DFT results

corundum-type In2O3 (R-3c); PBEsol; cell volume V (hexagonal axes, Z = 6): 383.7 Å³
Mo5Te2Se6 (Cmce, #64); r²SCAN+D4; cell volume V: 1128 Å³; number of atoms in the cell: 52
ScInTe2 (R-3m); r²SCAN; cell volume V (hexagonal axes): 370.0 Å³; number of formula units Z: 3
Ni4InSb12 (Im-3, #204); r²SCAN; cell volume V (Z = 2): 792.5 Å³
2H-LiNbS2; PBEsol; cell volume V (Z = 2): 123.1 Å³; volume per atom: 15.39 Å³
LaPt3Si2 (P6/mmm, #191); r²SCAN; cell volume V: 106.7 Å³; number of atoms in the cell: 6
cubic CaVO3 (Pm-3m, #221); SCAN+rVV10; cell volume V (Z = 1): 53.75 Å³
Li3Cd (Fm-3m, #225); PET-MAD-S 1.6 (machine-learned potential); cell volume V: 285.5 Å³; number of atoms in the cell: 16
Cu2InBTe4 (I-4, #82); PBEsol; cell volume V (Z = 2): 404.0 Å³
NbSiCSn (P3m1); PBE; cell volume V (Z = 2): 148.8 Å³
Cd2Sn2S2TeSe (Pmm2, #25); PBE; cell volume V: 413.0 Å³; number of atoms in the cell: 16
Co2MnSe6 (C2/m, #12); r²SCAN+rVV10; cell volume V (Z = 2): 348.5 Å³; volume per atom: 19.36 Å³